1. cubic NaCaSb (space group F-43m): r2SCAN density 3.08 g/cm³, energy above competing phases 6 meV/atom, cohesive energy 2.86 eV/atom
2. tetragonal YFe2Al2B (space group P4/mmm): r2SCAN interband ε2 (3 eV) 9.8, interband ε2 (5 eV) 9.4